First-principles data

Task: estimate the PBE result for Mg3Ag4Sn (Im-3m).
Answer: shear modulus μ 21 GPa and elastic modulus 57 GPa

Q: What does r²SCAN give for VCr2Si6 (C222)?
A: The shear modulus μ is 171 GPa and the elastic modulus is 401 GPa.

Q: What does PBE give for rock-salt MgS (Fm-3m)?
A: The shear modulus μ is 52 GPa and the elastic modulus is 126 GPa.

Task: estimate the r²SCAN result for Li3SbO4 (C2/c).
Answer: shear modulus μ 52.6 GPa and elastic modulus 129 GPa